{"compound": "HfZr2C3", "space_group": "Immm, orthorhombic", "method": "r²SCAN, quasi-harmonic to first order", "mean linear thermal expansion coefficient at 300 K from r2SCAN [ppm/°C]": 5.9, "average linear thermal expansion coefficient from 300 to 1000 K calculated with r2SCAN [ppm/°C]": 6.95, "average Grüneisen parameter at 300 K (r2SCAN)": 1.67, "thermal pressure coefficient αK_T at 300 K calculated with r²SCAN [MPa/K]": 4.08}
{"compound": "antiperovskite Y3TlC", "method": "r²SCAN, quasi-harmonic to first order", "mean linear thermal expansion coefficient at 300 K from r2SCAN [ppm/°C]": 8.53, "average linear thermal expansion coefficient from 300 to 1000 K calculated with r2SCAN [ppm/°C]": 9.1, "average Grüneisen parameter at 300 K (r2SCAN)": 1.31, "thermal pressure coefficient αK_T at 300 K calculated with r²SCAN [MPa/K]": 2.10}
{"compound": "CaHfN2", "space_group": "R-3m, rhombohedral", "method": "r²SCAN, quasi-harmonic to first order", "mean linear thermal expansion coefficient at 300 K from r2SCAN [ppm/°C]": 8.7, "average linear thermal expansion coefficient from 300 to 1000 K calculated with r2SCAN [ppm/°C]": 9.9, "average Grüneisen parameter at 300 K (r2SCAN)": 1.85, "thermal pressure coefficient αK_T at 300 K calculated with r²SCAN [MPa/K]": 4.64}
{"compound": "fluorite-type nickel disilicide", "method": "r²SCAN, quasi-harmonic to first order", "mean linear thermal expansion coefficient at 300 K from r2SCAN [ppm/°C]": 9.9, "average linear thermal expansion coefficient from 300 to 1000 K calculated with r2SCAN [ppm/°C]": 11.1, "average Grüneisen parameter at 300 K (r2SCAN)": 1.72, "thermal pressure coefficient αK_T at 300 K calculated with r²SCAN [MPa/K]": 4.68, "experiment": "linear thermal expansion coefficient 12.06 10⁻⁶/K"}
{"compound": "MnAl2Ge", "space_group": "Cmcm, orthorhombic", "method": "r²SCAN, quasi-harmonic to first order", "mean linear thermal expansion coefficient at 300 K from r2SCAN [ppm/°C]": 17.25, "average linear thermal expansion coefficient from 300 to 1000 K calculated with r2SCAN [ppm/°C]": 18.9, "average Grüneisen parameter at 300 K (r2SCAN)": 1.88, "thermal pressure coefficient αK_T at 300 K calculated with r²SCAN [MPa/K]": 4.67}